First-principles data

Compound & Symmetry & Case & Theory & Remark & Result \\
\hline
ceria (CeO2) & Fm-3m & Sc on Ce's site & DFT-HSE06 & the host may rearrange around Sc_Ce(+1); the host may rearrange around Sc_Ce(+2) & transition level ε(+2/+1) measured from the VBM 0.64 eV; transition level ε(+2/+1) measured down from the CBM 2.88 eV \\
NaRu$_2$P$_2$ & I4/mmm & Mössbauer signal from 99Ru nuclei & DFT-r2SCAN & - & δ(Ru) relative to metallic Ru -0.43 mm/s; Mössbauer quadrupole coupling of ruthenium 0.34 mm/s; main component V$_{zz}$ of the EFG tensor at Ru 4.33 ×10²¹ V/m²; Ru quadrupolar asymmetry parameter η$_Q$ 0.00 \\
InGaO$_3$(0001) (P6$_3$/mmc) with an As(0001) (R$\bar{3}$m) overlayer & - & - & r2SCAN+rVV10 & this method failed a lab check: work of separation & work of interfacial separation 0.37 J/m2 \\
KDy2Cl7 & P21/c & - & DFT-HSE06 & 4f levels left out & calculated direct gap E$_g$^dir 5.85 eV \\